First-principles data

We ran r2SCAN on KIn$_2$F$_8$ in C2/m, No. 12 and found that its unit-cell volume (Z = 2) is 286.2 Å³ and its volume per atom is 13.01 Å³.

We ran PBE on HB3O5 in Pc and found that its unit-cell volume (18 atoms) is 130.1 Å³.

When GaAlAs$_2$ in Cm, No. 8 is calculated with PET-MAD-S 1.6 (machine-learned potential), the unit-cell volume is 365.9 Å³ and the number of formula units Z is 4.

We ran r2SCAN on Co$_2$Al$_4$O$_9$ in P$\bar{3}$c1, No. 165 and found that its unit-cell volume is 255.3 Å³ and its number of atoms in the cell is 30.

When HfSc$_2$Zn$_3$ in P4/mmm, No. 123 is calculated with HSEsol, the unit-cell volume is 107.7 Å³, the number of formula units Z is 1 and the volume per atom is 17.95 Å³.

We ran PBEsol on Bi$_4$SiS$_4$ in Cc, No. 9 and found that its unit-cell volume (Z = 4) is 959.9 Å³.

When VNb in Pmm2, No. 25 is calculated with HISS (remark: doubtful: it relaxed to a cell whose proportions differ from the given one's by over 8%), the unit-cell volume is 125.1 Å³ and the number of formula units Z is 4.

When HfMoZr$_4$N$_6$ in Pm, No. 6 is calculated with HSE06, the unit-cell volume (12 atoms) is 138.0 Å³.

We ran PBEsol on SrRuN$_3$ in Cmcm, No. 63 and found that its unit-cell volume (Z = 4) is 287.8 Å³.

When SrLaAlZrO$_6$ in R3, No. 146 is calculated with r2SCAN, the unit-cell volume (hexagonal axes) is 370.2 Å³ and the number of atoms in the cell is 30.

When BeB$_2$C$_2$ in Pmmn, No. 59 is calculated with r2SCAN+rVV10, the unit-cell volume is 154.8 Å³ and the number of formula units Z is 4.

We ran OFR2 on Cr$_3$IrN in Pm$\bar{3}$m, No. 221 and found that its unit-cell volume (Z = 1) is 55.85 Å³.

When CoSbP in P2$_1$/c, No. 14 is calculated with HSE06, the unit-cell volume (12 atoms) is 189.9 Å³.

When Ba2AuAs in Fm-3m is calculated with PET-OMat-S (machine-learned potential), the unit-cell volume is 524.7 Å³ and the number of formula units Z is 4.

We ran r2SCAN on PbHf(BO$_3$)$_2$ in R$\bar{3}$, No. 148 and found that its unit-cell volume (hexagonal axes) is 369.0 Å³ and its number of formula units Z is 3.

We ran r2SCAN on Na$_2$Pd(NO$_3$)$_4$ in P2$_1$/c, No. 14 and found that its unit-cell volume (Z = 2) is 495.5 Å³.